Within DFT-r2SCAN, Hf5Ge3N in P63/mcm, #193 is found to have an interband ε2 (0.5 eV) of 45, an interband ε2 (0.75 eV) of 34, an interband ε2 (1 eV) of 24, an interband ε2 (1.25 eV) of 20, an interband ε2 (1.5 eV) of 16 and an interband ε2 (2 eV) of 16.
Within DFT-r2SCAN, MgCuIn4 in I4/mcm, #140 is found to have an interband ε2 (3 eV) of 8.1 and an interband ε2 (5 eV) of 2.2.
Within DFT-r2SCAN, TiCo4Rh in F-43m, #216 is found to have an interband ε2 (0.5 eV) of 104, an interband ε2 (0.75 eV) of 102, an interband ε2 (1 eV) of 83, an interband ε2 (1.25 eV) of 48, an interband ε2 (1.5 eV) of 37 and an interband ε2 (2 eV) of 25.
Rh3Sn in P63/mmc, #194 was studied in DFT-r2SCAN, where its interband ε2 (0.5 eV) equals 66, its interband ε2 (0.75 eV) equals 47, its interband ε2 (1 eV) equals 53, its interband ε2 (1.25 eV) equals 48, its interband ε2 (1.5 eV) equals 43 and its interband ε2 (2 eV) equals 29.
Within r2SCAN+rVV10, La3SbP2 in Immm, #71 is found to have an interband ε2 (0.5 eV) of 10, an interband ε2 (0.75 eV) of 10, an interband ε2 (1 eV) of 9.8, an interband ε2 (1.25 eV) of 9.2, an interband ε2 (1.5 eV) of 9.0 and an interband ε2 (2 eV) of 8.6.
MgGe2 in R-3m was studied in DFT-r2SCAN, where its interband ε2 (3 eV) equals 32 and its interband ε2 (5 eV) equals 7.5.
Within DFT-r2SCAN, ZrNiP in P-6m2 is found to have an interband ε2 (0.5 eV) of 4.9, an interband ε2 (0.75 eV) of 7.0, an interband ε2 (1 eV) of 11, an interband ε2 (1.25 eV) of 15, an interband ε2 (1.5 eV) of 21 and an interband ε2 (2 eV) of 14.
Within r2SCAN+rVV10, Sc4Bi2AsTe in P2/m, #10 is found to have an interband ε2 (3 eV) of 14 and an interband ε2 (5 eV) of 8.4.
Within DFT-r2SCAN, YNiSb in P63/mmc is found to have an interband ε2 (3 eV) of 7.9 and an interband ε2 (5 eV) of 7.7.
Within DFT-r2SCAN, Ca2ZnP in Amm2 is found to have an interband ε2 (3 eV) of 7.7 and an interband ε2 (5 eV) of 6.2.
Within DFT-r2SCAN, Zr3NiO in Cmcm, #63 is found to have an interband ε2 (0.5 eV) of 52, an interband ε2 (0.75 eV) of 36, an interband ε2 (1 eV) of 30, an interband ε2 (1.25 eV) of 26, an interband ε2 (1.5 eV) of 27 and an interband ε2 (2 eV) of 22.
Within DFT-r2SCAN, MgZrInGa in Pmmm is found to have an interband ε2 (3 eV) of 16 and an interband ε2 (5 eV) of 12.
Within DFT-r2SCAN, Sr3Ni4Al2 in C2/m, #12 is found to have an interband ε2 (0.5 eV) of 66, an interband ε2 (0.75 eV) of 40, an interband ε2 (1 eV) of 26, an interband ε2 (1.25 eV) of 18, an interband ε2 (1.5 eV) of 15 and an interband ε2 (2 eV) of 12.
Within DFT-r2SCAN, La2Ir in Pnma, #62 is found to have an interband ε2 (0.5 eV) of 59, an interband ε2 (0.75 eV) of 41, an interband ε2 (1 eV) of 29, an interband ε2 (1.25 eV) of 24, an interband ε2 (1.5 eV) of 19 and an interband ε2 (2 eV) of 14.
Mn3Fe in Immm, #71 was studied in DFT-r2SCAN, where its interband ε2 (3 eV) equals 18 and its interband ε2 (5 eV) equals 8.8.
Within DFT-r2SCAN, Ag2AuZn2 in Immm, #71 is found to have an interband ε2 (0.5 eV) of 36, an interband ε2 (0.75 eV) of 23, an interband ε2 (1 eV) of 25, an interband ε2 (1.25 eV) of 29, an interband ε2 (1.5 eV) of 21 and an interband ε2 (2 eV) of 12.
Within DFT-r2SCAN, Y2ScAuO in P4/mmm, #123 is found to have an interband ε2 (0.5 eV) of 29, an interband ε2 (0.75 eV) of 24, an interband ε2 (1 eV) of 21, an interband ε2 (1.25 eV) of 21, an interband ε2 (1.5 eV) of 19 and an interband ε2 (2 eV) of 17.
Ti2NbMn in P4/mmm, #123 was studied in DFT-r2SCAN, where its interband ε2 (0.5 eV) equals 26, its interband ε2 (0.75 eV) equals 55, its interband ε2 (1 eV) equals 42, its interband ε2 (1.25 eV) equals 37, its interband ε2 (1.5 eV) equals 35 and its interband ε2 (2 eV) equals 27.
Sc4HfNi5 in P4/mmm, #123 was studied in DFT-r2SCAN, where its interband ε2 (0.5 eV) equals 23, its interband ε2 (0.75 eV) equals 17, its interband ε2 (1 eV) equals 16, its interband ε2 (1.25 eV) equals 9.1, its interband ε2 (1.5 eV) equals 6.8 and its interband ε2 (2 eV) equals 7.0.
Y3Mg9Ag2 in Immm was studied in DFT-r2SCAN, where its interband ε2 (0.5 eV) equals 135, its interband ε2 (0.75 eV) equals 61, its interband ε2 (1 eV) equals 31, its interband ε2 (1.25 eV) equals 19, its interband ε2 (1.5 eV) equals 15 and its interband ε2 (2 eV) equals 10.
Within DFT-r2SCAN, LaPtSiN in P4/nmm, #129 is found to have an interband ε2 (0.5 eV) of 24, an interband ε2 (0.75 eV) of 14, an interband ε2 (1 eV) of 13, an interband ε2 (1.25 eV) of 7.9, an interband ε2 (1.5 eV) of 6.3 and an interband ε2 (2 eV) of 7.7.
YZrBi in P4/nmm, #129 was studied in r2SCAN+rVV10, where its interband ε2 (0.5 eV) equals 29, its interband ε2 (0.75 eV) equals 20, its interband ε2 (1 eV) equals 21, its interband ε2 (1.25 eV) equals 19, its interband ε2 (1.5 eV) equals 19 and its interband ε2 (2 eV) equals 11.
Ca2Ag3Au in Cm, #8 was studied in DFT-r2SCAN, where its interband ε2 (3 eV) equals 3.9 and its interband ε2 (5 eV) equals 4.4.
Within r2SCAN+rVV10, ZrPoS in P3m1, #156 is found to have an interband ε2 (3 eV) of 7.4 and an interband ε2 (5 eV) of 8.9.
Within DFT-r2SCAN, Fr2In3 in I4/mmm, #139 is found to have an interband ε2 (0.5 eV) of 3.6, an interband ε2 (0.75 eV) of 11, an interband ε2 (1 eV) of 12, an interband ε2 (1.25 eV) of 20, an interband ε2 (1.5 eV) of 31 and an interband ε2 (2 eV) of 21.
Within DFT-r2SCAN, TaNbSi2As2 in P4mm is found to have an interband ε2 (3 eV) of 26 and an interband ε2 (5 eV) of 16.
PdCuAuIn in F-43m was studied in DFT-r2SCAN, where its interband ε2 (3 eV) equals 8.3 and its interband ε2 (5 eV) equals 5.6.
ZnAu2GeTe4 in I-42m was studied in r2SCAN+rVV10, where its interband ε2 (3 eV) equals 11 and its interband ε2 (5 eV) equals 9.3.
BiGaSbO6 in P-31c, #163 was studied in DFT-r2SCAN, where its interband ε2 (0.5 eV) equals 0.03, its interband ε2 (0.75 eV) equals 0.01, its interband ε2 (1 eV) equals 0.02, its interband ε2 (1.25 eV) equals 0.65, its interband ε2 (1.5 eV) equals 1.3 and its interband ε2 (2 eV) equals 2.4.
CaRh2GaSi in I4mm was studied in DFT-r2SCAN, where its interband ε2 (3 eV) equals 12 and its interband ε2 (5 eV) equals 5.0.
Within DFT-r2SCAN, Hf5Sn2C3 in R-3m is found to have an interband ε2 (0.5 eV) of 35, an interband ε2 (0.75 eV) of 29, an interband ε2 (1 eV) of 23, an interband ε2 (1.25 eV) of 22, an interband ε2 (1.5 eV) of 19 and an interband ε2 (2 eV) of 17.
Sc3NbPt12 in P4/mmm, #123 was studied in DFT-r2SCAN, where its interband ε2 (0.5 eV) equals 25, its interband ε2 (0.75 eV) equals 26, its interband ε2 (1 eV) equals 28, its interband ε2 (1.25 eV) equals 29, its interband ε2 (1.5 eV) equals 29 and its interband ε2 (2 eV) equals 36.